Formula & Symmetry & Functional & Remark & Result \\
\hline
FeCoNi2 & Pmmm & SevenNet-0 (machine-learned potential) & not the ground state & unit cell volume 43.95 Å³; number of formula units Z 1 \\
tetragonal LiGdCl$_{4}$ & No. 88 & DFT-r2SCAN & - & volume of the conventional unit cell (24 atoms) 552.2 Å³ \\
rock-salt ScN & - & DFT-PBEsol & - & unit-cell volume (Z = 4) 89.47 Å³ \\
trigonal Ta$_{6}$V$_{13}$WS$_{38}$ & No. 147 & DFT-r2SCAN & - & unit cell volume (Z = 1) 1115 Å³ \\
defect chalcopyrite CdGa2S4 & I-4 & DFT-PBEsol & - & unit cell volume (Z = 2) 310.6 Å³; volume per atom 22.18 Å³ \\
rhombohedral GaTe & No. 160 & PBE+D3(BJ) & - & cell volume (hexagonal axes, 12 atoms) 357.5 Å³ \\
MgCd2Cl6 & C2/m & r²SCAN+rVV10 & - & unit-cell volume 430.4 Å³; number of formula units Z 2 \\
hexagonal Y$_{2}$O$_{2}$S & No. 194 & PET-OMat-S+D3(BJ) (machine-learned potential) & - & unit-cell volume 162.8 Å³; number of atoms in the cell 10 \\